formula, symmetry, theory, result
Mn5Ga2Al, I4/mmm, r²SCAN, Al 3p electron count per atom (filled states) 2.8; normalized first moment of the occupied Al 3p projected density of states about EF -3.31 eV
CaNiAl2, #63, r²SCAN, Ni 3d electron count per atom (filled states) 9.0; normalized first moment of the occupied Ni 3d projected density of states about EF -2.05 eV; Al 3p electron count per atom (filled states) 2.6; normalized first moment of the occupied Al 3p projected density of states about EF -2.74 eV
CaCu2As2, #139, r²SCAN, Cu 3d electron count per atom (filled states) 9.7; normalized first moment of the occupied Cu 3d projected density of states about EF -3.48 eV; As 4s electron count per atom (filled states) 1.7; normalized first moment of the occupied As 4s projected density of states about EF -11.74 eV; As 4p electron count per atom (filled states) 4.2; normalized first moment of the occupied As 4p projected density of states about EF -3.99 eV
Ti2Ni, #227, r²SCAN, Ti 3d electron count per atom (filled states) 2.9; normalized first moment of the occupied Ti 3d projected density of states about EF -1.75 eV; Ni 3d electron count per atom (filled states) 8.8; normalized first moment of the occupied Ni 3d projected density of states about EF -2.65 eV
C13H10ClNO3S, P-1, r²SCAN+rVV10, C 2p electron count per atom (filled states) 2.8; barycentre of the filled part of the C 2p band referenced to the valence band edge Ev -4.50 eV; H 1s electron count per atom (filled states) 0.7; barycentre of the filled part of the H 1s band referenced to the valence band edge Ev -5.72 eV; O 2p electron count per atom (filled states) 4.7; barycentre of the filled part of the O 2p band referenced to the valence band edge Ev -3.43 eV
LaInSnGe, #47, r²SCAN, La 5d electron count per atom (filled states) 2.4; normalized first moment of the occupied La 5d projected density of states about EF -2.75 eV; La 4f electron count per atom (filled states) 0.2; normalized first moment of the occupied La 4f projected density of states about EF -1.23 eV; In 5s electron count per atom (filled states) 1.2; normalized first moment of the occupied In 5s projected density of states about EF -5.21 eV
Ag3AsSe3, R3c, r²SCAN, Ag 4d electron count per atom (filled states) 9.8; barycentre of the filled part of the Ag 4d band referenced to the valence band edge Ev -4.06 eV; As 4s electron count per atom (filled states) 1.8; barycentre of the filled part of the As 4s band referenced to the valence band edge Ev -11.13 eV; As 4p electron count per atom (filled states) 2.9; Se 4p electron count per atom (filled states) 4.6
La4RhPt, #15, r²SCAN, La 5d electron count per atom (filled states) 2.1; normalized first moment of the occupied La 5d projected density of states about EF -1.76 eV; La 4f electron count per atom (filled states) 0.2; normalized first moment of the occupied La 4f projected density of states about EF -2.18 eV; Rh 4d electron count per atom (filled states) 8.3; normalized first moment of the occupied Rh 4d projected density of states about EF -2.81 eV
Zr3Rh2IrAl3, P-62m, r²SCAN, Al 3p electron count per atom (filled states) 2.2; normalized first moment of the occupied Al 3p projected density of states about EF -3.14 eV
Sc5Ga2Te2, #64, r²SCAN, Sc 3d electron count per atom (filled states) 1.9; normalized first moment of the occupied Sc 3d projected density of states about EF -1.90 eV; Ga 4s electron count per atom (filled states) 1.2; normalized first moment of the occupied Ga 4s projected density of states about EF -6.62 eV; Ga 4p electron count per atom (filled states) 2.8; normalized first moment of the occupied Ga 4p projected density of states about EF -2.08 eV
La3Ag, #123, r²SCAN, La 5d electron count per atom (filled states) 2.3; normalized first moment of the occupied La 5d projected density of states about EF -0.96 eV; La 4f electron count per atom (filled states) 0.1; normalized first moment of the occupied La 4f projected density of states about EF -0.67 eV; Ag 4d electron count per atom (filled states) 9.7; normalized first moment of the occupied Ag 4d projected density of states about EF -5.01 eV
C2H10ClFeN6O3S2, #2, r²SCAN+rVV10, Fe 3d electron count per atom (filled states) 6.4; barycentre of the filled part of the Fe 3d band referenced to the valence band edge Ev -1.93 eV; C 2p electron count per atom (filled states) 1.9; barycentre of the filled part of the C 2p band referenced to the valence band edge Ev -6.49 eV; O 2p electron count per atom (filled states) 4.3; barycentre of the filled part of the O 2p band referenced to the valence band edge Ev -5.64 eV
RbBa2MnCl8, #2, r²SCAN+U+rVV10, Cl 3p electron count per atom (filled states) 5.7; barycentre of the filled part of the Cl 3p band referenced to the valence band edge Ev -1.72 eV
LaRhBr, R-3m, r²SCAN+rVV10, Br 4p electron count per atom (filled states) 5.3; normalized first moment of the occupied Br 4p projected density of states about EF -4.21 eV
Hg4TeSe2S, #121, r²SCAN+rVV10, Se 4p electron count per atom (filled states) 5.0; normalized first moment of the occupied Se 4p projected density of states about EF -2.66 eV; S 3p electron count per atom (filled states) 5.0; normalized first moment of the occupied S 3p projected density of states about EF -3.09 eV
Mg6IrBi2, Immm, r²SCAN+rVV10, Ir 5d electron count per atom (filled states) 9.0; normalized first moment of the occupied Ir 5d projected density of states about EF -1.97 eV; Bi 6s electron count per atom (filled states) 1.9; normalized first moment of the occupied Bi 6s projected density of states about EF -11.18 eV; Bi 6p electron count per atom (filled states) 4.8; normalized first moment of the occupied Bi 6p projected density of states about EF -2.66 eV
Cu2Ga, #189, r²SCAN, Cu 3d electron count per atom (filled states) 9.7; normalized first moment of the occupied Cu 3d projected density of states about EF -3.63 eV; Ga 4s electron count per atom (filled states) 1.2; normalized first moment of the occupied Ga 4s projected density of states about EF -7.44 eV; Ga 4p electron count per atom (filled states) 2.8; normalized first moment of the occupied Ga 4p projected density of states about EF -4.38 eV
La5Rh2In, I4/mcm, r²SCAN, In 5s electron count per atom (filled states) 1.2; normalized first moment of the occupied In 5s projected density of states about EF -5.38 eV; In 5p electron count per atom (filled states) 2.3; normalized first moment of the occupied In 5p projected density of states about EF -1.15 eV
MnPd5In4, #123, r²SCAN, In 5p electron count per atom (filled states) 2.1; normalized first moment of the occupied In 5p projected density of states about EF -3.89 eV
Ba2MgIn4Sn3, #115, r²SCAN, Ba 5p electron count per atom (filled states) 6.0; normalized first moment of the occupied Ba 5p projected density of states about EF -14.65 eV; In 5s electron count per atom (filled states) 1.3; normalized first moment of the occupied In 5s projected density of states about EF -5.63 eV; In 5p electron count per atom (filled states) 2.4; normalized first moment of the occupied In 5p projected density of states about EF -3.00 eV
CaPd6As4, #187, r²SCAN, Pd 4d electron count per atom (filled states) 9.2; normalized first moment of the occupied Pd 4d projected density of states about EF -3.46 eV; As 4s electron count per atom (filled states) 1.7; normalized first moment of the occupied As 4s projected density of states about EF -11.75 eV; As 4p electron count per atom (filled states) 3.6; normalized first moment of the occupied As 4p projected density of states about EF -4.24 eV
C40 titanium disilicide, #180, r²SCAN, Ti 3d electron count per atom (filled states) 3.2; normalized first moment of the occupied Ti 3d projected density of states about EF -1.75 eV; Si 3p electron count per atom (filled states) 2.8; normalized first moment of the occupied Si 3p projected density of states about EF -3.79 eV
In2GeF6, Fm-3m, r²SCAN, Ge 4p electron count per atom (filled states) 0.8; barycentre of the filled part of the Ge 4p band referenced to the valence band edge Ev -5.88 eV; F 2p electron count per atom (filled states) 5.6; barycentre of the filled part of the F 2p band referenced to the valence band edge Ev -3.95 eV
Cs2AlBS4, #70, r²SCAN+rVV10, Cs 5p electron count per atom (filled states) 6.0; barycentre of the filled part of the Cs 5p band referenced to the valence band edge Ev -7.98 eV; Al 3p electron count per atom (filled states) 1.6; B 2p electron count per atom (filled states) 2.2; S 3p electron count per atom (filled states) 4.8; barycentre of the filled part of the S 3p band referenced to the valence band edge Ev -2.12 eV
Tb4RhIn, #216, r²SCAN, In 5p electron count per atom (filled states) 2.4; normalized first moment of the occupied In 5p projected density of states about EF -2.14 eV
Mg3Pd, #63, r²SCAN, Pd 4d electron count per atom (filled states) 9.7; normalized first moment of the occupied Pd 4d projected density of states about EF -3.38 eV
La2Ni4Ge3As, #99, r²SCAN, As 4p electron count per atom (filled states) 3.7; normalized first moment of the occupied As 4p projected density of states about EF -4.08 eV
Mg3MoN4, Pmn21, r²SCAN, Mo 4d electron count per atom (filled states) 3.8; barycentre of the filled part of the Mo 4d band referenced to the valence band edge Ev -3.35 eV; N 2p electron count per atom (filled states) 4.5; barycentre of the filled part of the N 2p band referenced to the valence band edge Ev -1.78 eV
Ba8P5H, #82, r²SCAN+rVV10, Ba 5p electron count per atom (filled states) 6.0; barycentre of the filled part of the Ba 5p band referenced to the valence band edge Ev -13.01 eV; P 3p electron count per atom (filled states) 5.0; barycentre of the filled part of the P 3p band referenced to the valence band edge Ev -0.76 eV; H 1s electron count per atom (filled states) 1.6; barycentre of the filled part of the H 1s band referenced to the valence band edge Ev -2.75 eV
MgGaBO4, Cmcm, r²SCAN, O 2p electron count per atom (filled states) 5.1; barycentre of the filled part of the O 2p band referenced to the valence band edge Ev -3.17 eV
CaRu2GeN, #63, r²SCAN, N 2p electron count per atom (filled states) 4.0; normalized first moment of the occupied N 2p projected density of states about EF -5.57 eV
LaSn3Se6, #11, r²SCAN+rVV10, La 5d electron count per atom (filled states) 1.8; La 4f electron count per atom (filled states) 0.2; normalized first moment of the occupied La 4f projected density of states about EF -1.99 eV; Sn 5s electron count per atom (filled states) 1.6; normalized first moment of the occupied Sn 5s projected density of states about EF -6.77 eV; Sn 5p electron count per atom (filled states) 1.9